We ran DFT (r2SCAN) on Nb4C2SbAs [P-6m2] and found that its Bader volume averaged over Nb sites is 13.0 Å^3, its Bader volume averaged over C sites is 12.1 Å^3, its Bader volume averaged over Sb sites is 24.7 Å^3 and its Bader volume averaged over As sites is 20.5 Å^3. We ran DFT (r2SCAN) on tetragonal ZrPd₃Zn₂ [P4/mmm] and found that its Bader volume averaged over Zr sites is 14.4 Å^3, its Bader volume averaged over Pd sites is 18.2 Å^3 and its Bader volume averaged over Zn sites is 11.4 Å^3.